Calculated properties

crystal & space group & case & functional & result \\
\hline
rhombohedral La$_2$Mg$_3$Zn$_3$ & R3m & - & r²SCAN & E above hull 9 meV per atom; crystal binding energy relative to isolated atoms 2.46 eV per atom; DOS at the Fermi level 0.41 per eV per atom; γ$_{band}$ 7.76 mJ/(mol K²); mass density 4.94 g/cm3 \\
cubic TiMnCoGa & F$\bar{4}$3m & -0.8% isotropic strain within the (001) plane & PBEsol+DMFT & Sommerfeld coefficient γ 46.52 mJ/(mol K²) \\
monoclinic NaPr$_2$(SO$_4$)$_2$F$_3$ & C2/c & - & r²SCAN & isochoric molar heat capacity at 50 K 56 J/(mol K); isochoric molar heat capacity at 100 K 142 J/(mol K); isochoric molar heat capacity at 200 K 237 J/(mol K); isochoric molar heat capacity at 298 K 285 J/(mol K); isochoric molar heat capacity at 600 K 354 J/(mol K); isochoric molar heat capacity at 1000 K 381 J/(mol K) \\
tetragonal LiSr$_6$Tl & I4/mmm & - & r²SCAN & E above hull 18 meV per atom; crystal binding energy relative to isolated atoms 1.95 eV per atom; DOS at the Fermi level 0.45 per eV per atom; γ$_{band}$ 8.48 mJ/(mol K²); mass density 3.36 g/cm3; ΔH$_f$ (incl. SOC) -0.160 eV per atom \\
Y5SiS5 & C2/m & - & r²SCAN & E above hull 0.0 meV per atom; crystal binding energy relative to isolated atoms 5.77 eV per atom; DOS at the Fermi level 0.19 per eV per atom; γ$_{band}$ 4.8 mJ/(mol K²); mass density 3.99 g/cm3 \\
SrPdAuAs2 & P4/nmm & - & r²SCAN & E above hull 62 meV per atom; crystal binding energy relative to isolated atoms 3.73 eV per atom; DOS at the Fermi level 0.26 per eV per atom; γ$_{band}$ 3.05 mJ/(mol K²); mass density 8.58 g/cm3; ΔH$_f$ (incl. SOC) -0.718 eV per atom \\
infinite-layer NdNiO$_2$ & - & - & r²SCAN+U & E above hull 254 meV per atom; DOS at the Fermi level 0.13 per eV per atom; γ$_{band}$ 1.24 mJ/(mol K²); mass density 7.70 g/cm3; total magnetic moment without the 4f contribution 0.00 μB per formula unit \\
trigonal SmCrTeO$_6$ & P$\bar{3}$1c & - & r²SCAN+U & isochoric molar heat capacity at 50 K 23.4 J/(mol K); isochoric molar heat capacity at 100 K 61.2 J/(mol K); isochoric molar heat capacity at 200 K 125.1 J/(mol K); isochoric molar heat capacity at 298 K 163.8 J/(mol K); isochoric molar heat capacity at 600 K 205.2 J/(mol K); isochoric molar heat capacity at 1000 K 216.9 J/(mol K) \\